When Hf₅Ge₃ deposited on ZnO (101̄0) is calculated with r2SCAN, the interface energy per unit area is -1.32 J/m^2.

We ran r2SCAN on Pt deposited on Ga₂AsSb (110) and found that its interface energy per unit area is -1.34 J/m^2.

When TiRu on 4H-SiC(0001) is calculated with r2SCAN, the interface energy per unit area is 2.18 J/m^2.

We ran r2SCAN on In on AlAs(001) and found that its interface energy per unit area is 0.39 J/m^2.

When Ti deposited on β-Ga₂O₃ (2̄01) is calculated with r2SCAN, the interface energy per unit area is -4.92 J/m^2.

When PdSn3 on InGaAs2(001) is calculated with r2SCAN, the interface energy per unit area is 0.60 J/m^2.

When Zr₂Si deposited on Si (111), with B segregated at the interface is calculated with r2SCAN, the interface energy per unit area is 0.76 J/m^2.

We ran r2SCAN on YGe deposited on ZnTe (001) and found that its interface energy per unit area is -0.19 J/m^2.

When Zn deposited on CdZnTe₂ (110) is calculated with r2SCAN, the interface energy per unit area is 0.49 J/m^2.

When VPd₃ deposited on H-terminated diamond (110) is calculated with r2SCAN, the interface energy per unit area is 0.71 J/m^2.

We ran r2SCAN on Sc₅Si₃ deposited on Si (110), with N segregated at the interface and found that its interface energy per unit area is -0.06 J/m^2.

We ran r2SCAN on V₃Si deposited on Si (110), with Sc segregated at the interface and found that its interface energy per unit area is 0.46 J/m^2.